Calculated properties

Compound  Symmetry  Functional  Remark  Result
ordered ZnSe0.75S0.25  R3m, No. 160  r²SCAN + spin-orbit coupling  -  S (undoped, τ ∝ 1/DOS, 900 K) -1007 uV/K
GaGeAsS  P3m1  r²SCAN + spin-orbit coupling  The undoped crystal's own electrons and holes change the coefficient by 10 μV/K or more up to 10¹⁸ per cm³ at 900 K, and the second set's often at heavier doping and lower temperature too. Those values hang on the gap, and on giving electrons and holes the same relaxation time. r2SCAN usually makes a gap too narrow. HSE06 gives these bands a gap of 1.50 eV  S (undoped, τ ∝ 1/DOS, 600 K) 233 uV/K; S (undoped, τ ∝ 1/DOS, 900 K) 248 uV/K
Zr2NiRuBi2  I-42d  HSE06 + spin-orbit coupling  -  S (undoped, τ ∝ 1/DOS, 600 K) 13 uV/K; S (undoped, τ ∝ 1/DOS, 900 K) -89 uV/K
BiSrO3  R-3c, No. 167  HSE06 + spin-orbit coupling  -  S (undoped, τ ∝ 1/DOS, 300 K) 3 uV/K; S (undoped, τ ∝ 1/DOS, 600 K) 3 uV/K; S (undoped, τ ∝ 1/DOS, 900 K) 3 uV/K
MgSiAsP  I2_12_12_1, No. 24  r²SCAN + spin-orbit coupling  -  S (undoped, τ ∝ 1/DOS, 900 K) -767 uV/K
Nd2O2Te  I4/mmm, No. 139  r²SCAN + spin-orbit coupling  -  S (undoped, τ ∝ 1/DOS, 900 K) 687 uV/K
Sr2BaSb2  P-3m1, No. 164  HSE06 + spin-orbit coupling  -  S (undoped, τ ∝ 1/DOS, 900 K) -295 uV/K
Ag2GeS3  Cc, No. 9  HSE06 + spin-orbit coupling  -  S (undoped, τ ∝ 1/DOS, 900 K) -825 uV/K
Pt2S3  R-3m  r²SCAN + spin-orbit coupling  The undoped crystal's own electrons and holes change the coefficient by 10 μV/K or more up to 10²¹ per cm³ at 300 K, up to 10²¹ at 600 K and up to 10²¹ at 900 K, and the second set's often at heavier doping and lower temperature too. Those values hang on the overlap, and on giving electrons and holes the same relaxation time. r2SCAN can close a real gap. HSE06 gives these bands no gap  S (undoped, τ ∝ 1/DOS, 600 K) 15 uV/K
Pd2BiLiO4  P4/nmm, No. 129  HSE06 + spin-orbit coupling  -  S (undoped, τ ∝ 1/DOS, 900 K) -464 uV/K
W7MoSe16  P-6m2  r²SCAN + spin-orbit coupling  The undoped crystal's own electrons and holes change the coefficient by 10 μV/K or more up to 10¹⁸ per cm³ at 900 K, and the second set's often at heavier doping and lower temperature too. Those values hang on the gap, and on giving electrons and holes the same relaxation time. r2SCAN usually makes a gap too narrow. HSE06 gives these bands a gap of 1.40 eV  S (undoped, τ ∝ 1/DOS, 600 K) 374 uV/K; S (undoped, τ ∝ 1/DOS, 900 K) 258 uV/K
Zn4NaAs3  R-3m, No. 166  HSE06 + spin-orbit coupling  -  S (undoped, τ ∝ 1/DOS, 600 K) 224 uV/K; S (undoped, τ ∝ 1/DOS, 900 K) 53 uV/K